1. ErSi/6H-SiC(000-1): DFT (r2SCAN) interface energy per unit area 2.02 J/m²
2. K3NbSe4 (potassium niobium selenide) [Pnma]: r²SCAN+rVV10 (remark: without LO-TO splitting) highest Γ-point phonon frequency 337 1/cm